DFT results

[r²SCAN] chalcopyrite InGaP2: hole Fröhlich polaron binding energy = 12 meV, electron polaron binding energy (Fröhlich model) = 6 meV